Computed values

Li4Pd4Ge [No. 139] was studied in DFT (PBEsol), where its heat of formation equals -0.46 eV atom⁻¹.
Na3MnSiO4(CO3) [No. 11] was studied in HSE06 hybrid DFT, where its theoretical bandgap equals 3.36 eV.
Within HSE06 hybrid DFT, MnPtTiO6 [No. 163] is found to have a theoretical bandgap of 2.07 eV.
K2PaIr3O12 [No. 5] was studied in r2SCAN meta-GGA, where its protactinium 6d density of states at the Fermi energy per eV per protactinium atom equals 0.017, its protactinium 5f density of states at the Fermi energy per eV per protactinium atom equals 0.037, its iridium 5d density of states at the Fermi energy per eV per iridium atom equals 0.55 and its oxygen 2p density of states at the Fermi energy per eV per oxygen atom equals 0.12.
BaNi3V2O8(OH)2 [No. 166] was studied in r²SCAN+U shifted to the HSE06 gap, where its n_o(589 nm) equals 2.05 and its c-axis refractive index at 589 nm equals 2.09.
Within DFT (PBEsol), TlGeGaF6 [No. 143] is found to have a lowest optical phonon frequency at Γ (imaginary shown as negative) of 49.53 cm-1, a relative permittivity ε_r (electronic contribution, averaged over directions) of 2.725, a static refractive index n(0) averaged over directions of 1.651 and a double refraction (n_e − n_o) of -0.059.
Mg4Au2In5 [No. 10] was studied in r2SCAN meta-GGA, where its Im ε_inter at ħω = 0.5 eV equals 179, its Im ε_inter at ħω = 0.75 eV equals 98, its Im ε_inter at ħω = 1 eV equals 60, its Im ε_inter at ħω = 1.25 eV equals 49, its Im ε_inter at ħω = 1.5 eV equals 32 and its Im ε_inter at ħω = 2 eV equals 16.
Within HSE06 hybrid DFT, Cr2CoGe [No. 123] is found to have a lowest optical phonon frequency at Γ (imaginary shown as negative) of 80.48 cm-1.